Computed values

Task: estimate the HSE result for tetragonal Hf₂RuPdP₂ in P4̄m2.
Answer: unit-cell volume (6 atoms) 104.2 Å³ and volume per atom 17.37 Å³

Q: What does r²SCAN give for rhombohedral Mg₄Au₃Ga in R3̄m?
A: The unit cell volume (hexagonal axes, 24 atoms) is 422.7 Å³ and the volume per atom is 17.61 Å³.

Q: What does LDA give for rhombohedral PbZrO3 in R3m?
A: The unit-cell volume (hexagonal axes) is 212.2 Å³ and the number of formula units Z is 3.

Q: What does HSE give for CsCl-type YMg?
A: The cell volume V is 55.52 Å³ and the number of formula units Z is 1.

Task: estimate the PET-MAD-S 1.6 (machine-learned potential) result for tetragonal ZnAlBO₄ in I4̄.
Answer: unit cell volume (Z = 2) 141.3 Å³

Q: What does PET-OMAD-S+D3(BJ) (machine-learned potential) give for LiCaBi in P63mc?
A: The unit cell volume (Z = 2) is 178.3 Å³.

Task: estimate the r²SCAN result for tetragonal RbLiWO₄ in I4̄.
Answer: cell volume (14 atoms) 261.0 Å³ and volume per atom 18.65 Å³

Task: estimate the HSE03 result for Y2ZrScSn4 in Cm.
Answer: volume of the unit cell 404.5 Å³ and number of atoms in the cell 16